Simulation summary

CaO3Te (Pnma), temperature: 300; r²SCAN; lattice thermal conductivity along the most conductive direction at room temperature (r2SCAN) 4.89 W/m·K; average LTC at room temperature excluding isotope scattering, from r2SCAN Boltzmann transport calculations 4.76 W/m·K; r2SCAN BTE 4ph share of heat-carrying phonon scattering at room temperature 4.7 %; Λ50 at room temperature (phonon BTE, r2SCAN) 21.5 nm; κph,a (300 K, r2SCAN BTE) 4.54 W/m·K; κ_lat,b (300 K, BTE, r2SCAN) 4.89 W/m·K